Calculations on amorphous (SiO$_{2}$)$_{0.671}$(La$_{2}$O$_{3}$)$_{0.092}$(TiO$_{2}$)$_{0.173}$(B$_{2}$O$_{3}$)$_{0.064}$ with r²SCAN+rVV10 (remark: a learned potential made the glass) yield a κ$_{min}$ (Cahill-Pohl, 300 K) of 0.92 W/mK, a Cahill-Pohl minimum thermal conductivity at high temperature of 1.0 W/mK, a compressional wave velocity of 4.99 km/s and a transverse sound velocity of 2.84 km/s.
With r²SCAN+rVV10, we obtain for amorphous Sb5S73Te22 (remark: a learned potential made the glass; its conductivities tend to be high) a κ$_{min}$ (Cahill-Pohl, 300 K) of 0.29 W/mK, a Cahill-Pohl minimum thermal conductivity at high temperature of 0.29 W/mK, a compressional wave velocity of 2.41 km/s and a transverse sound velocity of 1.27 km/s.
Calculations on amorphous Hf56Al24Y20 oxynitride with 17% N with r²SCAN+rVV10 (remark: a learned potential made the glass) yield a κ$_{min}$ (Cahill-Pohl, 300 K) of 0.97 W/mK, a Cahill-Pohl minimum thermal conductivity at high temperature of 1.1 W/mK, a compressional wave velocity of 5.11 km/s and a transverse sound velocity of 2.70 km/s.
With r²SCAN+rVV10, we obtain for amorphous Ge$_{48}$As$_{13}$Te$_{39}$ (at.%) (remark: a learned potential made the glass; its conductivities tend to be high) a κ$_{min}$ (Cahill-Pohl, 300 K) of 0.34 W/mK, a Cahill-Pohl minimum thermal conductivity at high temperature of 0.35 W/mK, a compressional wave velocity of 2.80 km/s and a transverse sound velocity of 1.54 km/s.
Calculations on amorphous (Al$_{2}$O$_{3}$)$_{0.361}$(Y$_{2}$O$_{3}$)$_{0.319}$(HfO$_{2}$)$_{0.319}$ with r²SCAN+rVV10 (remark: a learned potential made the glass) yield a κ$_{min}$ (Cahill-Pohl, 300 K) of 1.0 W/mK, a Cahill-Pohl minimum thermal conductivity at high temperature of 1.2 W/mK, a compressional wave velocity of 5.75 km/s and a transverse sound velocity of 3.00 km/s.
Calculations on amorphous (SiO$_{2}$)$_{0.594}$(La$_{2}$O$_{3}$)$_{0.143}$(ZrO$_{2}$)$_{0.263}$ with r²SCAN+rVV10 (remark: a learned potential made the glass) yield a κ$_{min}$ (Cahill-Pohl, 300 K) of 0.91 W/mK, a Cahill-Pohl minimum thermal conductivity at high temperature of 1.0 W/mK, a compressional wave velocity of 5.07 km/s and a transverse sound velocity of 2.73 km/s.